| Crystal | Space group | Method | Result |
|---|---|---|---|
| Ba3WO5Cl2 | Amm2 | r2SCAN+rVV10 | unit cell volume (22 atoms) 456.3 Å³ |
| Ca₂PdRhF₈ | C2/m, no. 12 | HSE06 | unit cell volume 355.2 Å³; number of formula units Z 2 |
| Fe3Au3O8 | R32 | PBEsol | unit cell volume (hexagonal axes, 42 atoms) 501.2 Å³ |
| Cs₃AcNp₂Te₆ | C2/m, no. 12 | r2SCAN+rVV10 | unit cell volume 1022 Å³; number of atoms in the cell 24 |
| MnU₂O₆ | Immm, no. 71 | HSE06 | conventional cell volume (Z = 2) 221.4 Å³; volume per atom 12.30 Å³ |
| Mo3As5 | C2/m | r2SCAN+rVV10 | unit-cell volume (160 atoms) 2728 Å³ |
| InGaNAs | Pmc2₁, no. 26 | r2SCAN | cell volume (Z = 2) 149.4 Å³ |
| ordered CoGa₀.₅Al₀.₅ | P4/mmm, no. 123 | r2SCAN | cell volume (4 atoms) 46.00 Å³ |
| PuOs2Si2 | I4/mmm | PBEsol | conventional cell volume (Z = 2) 163.9 Å³ |
| Ta₃Fe | Pm3̄n, no. 223 | OFR2 | volume of the unit cell (Z = 2) 127.3 Å³; volume per atom 15.91 Å³ |
| PbNb₃S₆ | P6₃/mcm, no. 193 | r2SCAN | unit cell volume (20 atoms) 439.8 Å³ |
| FeNi2P | I-4 | r2SCAN | unit cell volume (Z = 8) 352.3 Å³; volume per atom 11.01 Å³ |